Formula, Space group, Method, Result
RuBi2, "C2/m, monoclinic", LDA, unit cell volume (12 atoms) 290.4 Å³
Ba3NpTi2O9, "P-3m1, trigonal", r²SCAN, unit-cell volume (15 atoms) 211.6 Å³
V2PdC, "P63/mmc, hexagonal", r²SCAN, unit cell volume (Z = 2) 93.76 Å³
rock-salt AgF, -, optB88-vdW, cell volume V 123.1 Å³; number of formula units Z 4